Simulation summary

Q: What does MS0 give for TiPdAu intermetallic (I4mm)?
A: The unit cell volume is 94.05 Å³, the number of formula units Z is 2 and the volume per atom is 15.67 Å³.